Task: estimate the r2SCAN result for sodalite-type Al$_{6}$O$_{12}$Sr$_{4}$Te.
Answer: main component V$_{zz}$ of the EFG tensor at Sr 6.66 ×10²¹ V/m², Sr quadrupolar asymmetry parameter η$_{Q}$ 0.00, magnitude of C$_{Q}$(Sr) 49.1 MHz, highest nuclear quadrupole resonance frequency of strontium 8.19 MHz, main component V$_{zz}$ of the EFG tensor at Al 1.41 ×10²¹ V/m² and Al quadrupolar asymmetry parameter η$_{Q}$ 0.00

Task: estimate the r2SCAN result for CaPtSi3 (space group I4mm).
Answer: r.m.s. amplitude of thermal vibration of Ca along the c-axis at T = 298 K 0.094 Å, rms displacement of Ca perpendicular to c at 298 K 0.095 Å, r.m.s. amplitude of thermal vibration of Pt along the c-axis at T = 298 K 0.068 Å, rms displacement of Pt perpendicular to c at 298 K 0.072 Å, r.m.s. amplitude of thermal vibration of Si along the c-axis at T = 298 K 0.077 Å and rms displacement of Si perpendicular to c at 298 K 0.093 Å

Q: What does r2SCAN+rVV10 give for C$_{8}$H$_{16}$CuN$_{2}$O$_{5}$ (space group Pmmn, no. 59)?
A: The density is 1.90 g/cm³.

Q: What does r2SCAN+U give for the (011) surface plane of FFeO$_{3}$Te (space group P2$_{1}$/c, no. 14) (F-terminated, with F and TeO beneath)?
A: The surface energy per unit area is 0.63 J/m2.

Task: estimate the r2SCAN result for CsNaGeF6 (space group Pbcm).
Answer: ε$_{∞}$ 2.00, ionic permittivity 3.78, refractive index 1.42, refractive index anisotropy (Δn) 0.004, reflectance in the transparent region below the gap 0.030 and clamped-ion polarisability 8.63 Å³ per formula unit

Task: estimate the r2SCAN+U result for NiFeNbO4F2 (space group Pm).
Answer: elastic stiffness C46 -0.1 GPa

Q: What does r2SCAN give for As$_{4}$Ni$_{3}$PdTiZr$_{2}$ (space group Pm, no. 6)?
A: The V/N is 16.2 Å3/atom.

Q: What does r2SCAN give for rhombohedral molybdenum diboride (300 K) (remark: metallic, and in good metals electrons carry most of the heat; the lattice part leaves out scattering by electrons, so may be too high)?
A: The electronic contribution to the thermal conductivity at room temperature (Wiedemann–Franz law) is 74 W/(m·K), the lattice thermal conductivity κ$_{L}$ is 75 W/(m·K), the κ$_{L}$ (isotopically pure) is 110 W/(m·K), the lattice thermal conductivity at a crystallite size of 100 nm is 24 W/(m·K), the lattice heat diffusivity is 26 mm²/s, the C$_{V}$/V is 2.89 MJ/(m³ K) and the anharmonic phonon linewidth as a percentage of phonon frequency (weighted by heat capacity) is 0.28.

Task: estimate the PET-MAD-S 1.6 (machine-learned potential) result for Ca$_{2}$Rh$_{3}$Ti (space group R$\bar{3}$m, no. 166) ((11$\bar{2}$0) plane strained biaxially by +2.4%).
Answer: V/N 18.8 Å3/atom

Task: estimate the PBEsol result for Hf4NiGe (space group I422).
Answer: V/N 18.1 Å3/atom

Q: What does r2SCAN+rVV10 give for indium(II) bromide (space group Pnna, no. 52)?
A: The compression modulus is 16 GPa.

Q: What does HSE06 give for the F-As pair ($\mathrm{F_{i}}$–$\mathrm{As_{Si}}$) in zinc-blende GeSi (ordered alloy structure) (remark: As_Si–F_i(+2) can rearrange into a lower defect)?
A: The total magnetisation (charge state +2) is 0 μ_B.

Q: What does r2SCAN+rVV10 give for Fd-3m Ge(110) on I-4 BAsO4(100)?
A: The W$_{sep}$ is 0.63 J/m2, the shortest interatomic distance across the interface is 1.90 Å and the interface dipole potential step ΔV is -0.33 eV.

Task: estimate the HSE06 result for the (100) surface plane of Al$_{2}$HfTi$_{2}$ (space group P4/mbm, no. 127) (7.4 Å slab).
Answer: calculated VBM–CBM gap 0.00 eV

Task: estimate the r2SCAN result for Na$_{4}$O$_{8}$PtSc$_{3}$ (space group C2/m, no. 12).
Answer: formation energy -2.56 eV per atom

Q: What does r2SCAN give for monoclinic zinc diarsenide?
A: The phonon cutoff frequency is 275 cm^-1, the phonon band center is 171 cm^-1, the Debye temperature from the first moment of the phonon density of states is 328 K, the largest gap in the phonon spectrum is 0 cm^-1, the zero-point vibrational energy (ZPVE) is 31.8 meV atom⁻¹ and the isochoric specific heat capacity (298 K) is 0.326 J/(g K).
In experiments on it, the Debye temperature is 234 K (monoclinic).

Q: What does r2SCAN give for Fe$_{3}$SnTa$_{2}$ (space group P6$_{3}$/mmc, no. 194)?
A: The main component V$_{zz}$ of the EFG tensor at Ta is -9.46 ×10²¹ V/m², the Ta quadrupolar asymmetry parameter η$_{Q}$ is 0.00, the magnitude of C$_{Q}$(Ta) is 725 MHz, the highest nuclear quadrupole resonance frequency of tantalum is 155 MHz, the main component V$_{zz}$ of the EFG tensor at Fe is -3.54 ×10²¹ V/m² and the Fe quadrupolar asymmetry parameter η$_{Q}$ is 0.92.

Q: What does r2SCAN give for Al$_{2}$NiRu (space group P4/mmm, no. 123) (remark: metallic, and in good metals electrons carry most of the heat)?
A: The κ$_{e}$ at room temperature (Wiedemann–Franz, PBEsol) is 170 W/(m·K), the bulk/shear modulus ratio is 1.58, the P-wave velocity V$_{P}$ is 7.25 km/s, the S-wave velocity V$_{S}$ is 4.25 km/s, the mean acoustic wave velocity is 4.71 km/s, the T$_{Debye}$ is 604 K and the minimal lattice thermal conductivity (k$_{min}$) is 1.6 W/(m·K).

Q: What does phonons alone in r2SCAN, at 300 K give for Al$_{5}$LiSc$_{2}$ (space group I4/mmm, no. 139) (spin-orbit: if heavy)?
A: The intrinsic (phonon-limited) resistivity ρ$_{e}$-ph at room temperature (r²SCAN plus SOC correction, if any) is 12.56 uOhm cm and the electronic mean free path ℓ at room temperature from r²SCAN, with any spin–orbit coupling correction included is 13.4 nm.

Task: estimate the r2SCAN result for EuNa$_{3}$Nb$_{2}$O$_{12}$Ti$_{2}$ (space group P1, no. 1).
Answer: E$_{hull}$ 11 meV atom⁻¹, cohesive energy of the solid 6.03 eV per atom and density 5.00 g/cm³

Q: What does HSE06 give for CuGe$_{2}$P$_{3}$ (space group Imm2, no. 44)?
A: The V/N is 19.2 Å3/atom.

Task: estimate the r2SCAN result for GeN$_{4}$SiZr (space group Imma, no. 74) ((001) plane strained biaxially by +0.5%).
Answer: conduction-band effective mass 0.40 m_0

Q: What does HSE06 give for Tl vacancy in Tl3BS3 (space group P21/m) (site 2e at 0.17 0.25 0.02) (remark: further charges may be stable)?
A: The (-/0) defect level above the top of the valence band is 0.01 eV and the (-/0) defect level below the bottom of the conduction band is 1.74 eV.

Q: What does r2SCAN+rVV10 give for K$_{2}$PuTe$_{6}$Th$_{2}$ (space group C2/m, no. 12)?
A: The ⟨q$_{Bader}$⟩(K) is 0.80 e, the ⟨q$_{Bader}$⟩(Th) is 2.03 e, the ⟨q$_{Bader}$⟩(Pu) is 1.45 e and the ⟨q$_{Bader}$⟩(Te) is -1.19 e.

Q: What does r2SCAN + spin-orbit coupling give for AlNi$_{14}$Zn (space group Amm2, no. 38)?
A: The anisotropy constant K is 0.22 MJ/m³, the magnetic hardness parameter κ is 0.94, the theoretical (BH)_max is 62 kJ/m³ and the magnetization due to electron spin is 0.56 T.

Task: estimate the r2SCAN result for LaPd4As2 (space group P42/mnm).
Answer: r2SCAN-calculated hydrogen adsorption energy ΔE_H -0.41 eV, E$_{ads}$ of CO (r2SCAN) -1.58 eV and E$_{ads}$(H) − E$_{ads}$(CO) (r²SCAN) 1.17 eV

Task: estimate the r2SCAN result for LaY2Ni6 (space group P6/mmm).
Answer: fractional change in magnetic moment per fractional change in volume 1.00 and bulk modulus −V(∂P/∂V) 101 GPa

Task: estimate the r2SCAN+U result for Li$_{2}$MnNiO$_{8}$Ti$_{2}$ (space group C2/m, no. 12).
Answer: n(O 2p) per atom summed over filled states 5.0 and O 2p-band center vs. VBM (occupied states) -3.21 eV

Task: estimate the r2SCAN result for AsCr$_{2}$P (space group Pmmn, no. 59) (remark: metallic, and in good metals electrons carry most of the heat).
Answer: bulk/shear modulus ratio 1.60, P-wave velocity V$_{P}$ 5.89 km/s, S-wave velocity V$_{S}$ 3.44 km/s, mean acoustic wave velocity 3.81 km/s, T$_{Debye}$ 455 K and minimal lattice thermal conductivity (k$_{min}$) 1.1 W/(m·K)

Q: What does MPB, on r2SCAN with the gap of HSE06 give for Ag$_{2}$GaInS$_{4}$ (space group I$\bar{4}$, no. 82)?
A: The minimum waveguide pitch (two guides, λ = 1550 nm) is 1654 nm.

Task: estimate the PET-OMat-S (machine-learned potential) result for In$_{2}$SSe$_{2}$ (space group Cc, no. 9).
Answer: formation energy -0.53 eV per atom

Q: What does HSE06 give for Ga$_{3}$Pd$_{2}$ (space group P$\bar{3}$m1, no. 164) (remark: without LO-TO splitting)?
A: The top zone-centre optical mode is 214 cm^-1.